Simulation summary

rhombohedral RbSrBr3 [R3c, no. 161] by r²SCAN => volume of the conventional unit cell (hexagonal axes) 1211 Å³, number of formula units Z 6, volume per atom 40.37 Å³
tetragonal NbSiAs [P4/nmm, no. 129] by r²SCAN => volume of the conventional unit cell 97.20 Å³, number of atoms in the cell 6